{"compound": "scheelite zirconium orthogermanate", "method": "DFT (r2SCAN)", "slope of Eg(T) at T = 300 K [meV/K]": -0.73, "zero-point renormalization of the band gap [meV]": -579, "band-gap renormalisation ΔEg at T = 300 K [meV]": -687, "temperature-induced bandgap shift from 0 K to 300 K [meV]": -108, "mean ε∞": 4.50}